First-principles data

crystal  space group  system  theory  lattice contribution to the thermal conductivity along a within one grain of size 100 nm [W/mK]  b-axis lattice thermal conductivity of a single 100 nm grain [W/mK]  lattice thermal conductivity along the c axis within a single 100 nm grain [W/mK]
Zn5Se4S  R3m  at 300 K  r²SCAN  6.8  6.8  4.5